Computed values

r2SCAN gives Li2Ag3NaSb2 in P3m1, No. 156 (remark: doubtful: the cell and its end members may not have kept one structure) an enthalpy of mixing ΔH_mix from the P63/mmc end members Na2LiSb and Ag2LiSb of -0.855 meV atom⁻¹.